Simulation summary

AlMoReO8 (No. 8) by r²SCAN -> total magnetic moment 0.00 μB/formula unit
MgGe2Se5 (Cc) by r²SCAN+rVV10 -> total magnetic moment 0.00 μB/formula unit
Li7SbSi2O10 (C2/m) by r²SCAN -> total magnetic moment 0.00 μB/formula unit
Cs3Cu4Se4 (No. 12) by GGA-PBE -> total magnetic moment 0.00 μB/formula unit
CsTl4Cl5 (No. 123) by r²SCAN+rVV10 -> total magnetic moment 0.00 μB/formula unit
1T-iron diiodide by r²SCAN+U+rVV10 -> total magnetic moment 0.00 μB/formula unit
NbCrP (No. 189) by TM -> total magnetic moment 0.00 μB/formula unit
Ga2VMoO6 (No. 15) by r²SCAN+U -> total magnetic moment 0.00 μB/formula unit